First-principles data

As measured, Ti2O3 (R-3c) has an electronic permittivity of 27.7 (along c, IR reflectance oscillator fit). HSE06, on the structure from r2SCAN predicts that Th2S3-type titanium sesquioxide (space group Pnma) has a high-frequency dielectric constant (HSE06) of 13.34.